TlAsS2O8 [No. 148] by r²SCAN -> field gradient Vzz (S) -2.58 ×10²¹ V/m², field gradient's asymmetry (S) 0.00, quadrupole coupling size (S) 4.34 MHz, highest NQR line (S) 2.17 MHz
MnRu3Al4 [No. 139] by r²SCAN -> log moment slope with log volume 0.72, hydrostatic bulk modulus 185 GPa
SrBiNbO5 [Pca21] by r²SCAN -> volume 15 Å³/atom
ScMg5Ga6 [No. 71] by r²SCAN -> permittivity at 633 nm (ε1) -21, permittivity at 633 nm (ε2) 22
Li4ZnN3H3 [No. 44] by r²SCAN -> field gradient Vzz (Zn) -3.68 ×10²¹ V/m², field gradient's asymmetry (Zn) 0.19, quadrupole coupling size (Zn) 10.9 MHz, highest NQR line (Zn) 3.23 MHz
PbSbO2I [No. 63] by MACE-MPA-0+D3(BJ) (machine-learned potential) -> bulk modulus 48 GPa
Tl3CeDy2S6 [No. 12] by HSE06 (remark: 4f levels left out) -> calculated band gap 2.3 eV
Ca2PuBr6 [No. 148] by r²SCAN+rVV10 -> nearest neighbours (Ca–Br) 2.85 Å, nearest neighbours (Pu–Br) 3.01 Å
Sr2NiSbO6 [No. 12] by r²SCAN+U -> nearest neighbours (Ni–O) 1.93 Å, nearest neighbours (Sb–O) 1.95 Å, nearest neighbours (Sr–O) 2.53 Å
hexagonal silicon nitride (10-10) covered by fcc silver(111), fit 3 by r²SCAN+rVV10 -> shortest distance across 2.21 Å, interface dipole -2.20 eV
PbLu2Se4 [No. 62] by HSE06 -> calculated band gap 2.4 eV
Ba4Cr2WMoO12 [R-3m] by r²SCAN+U -> net moment 0.0 μB/atom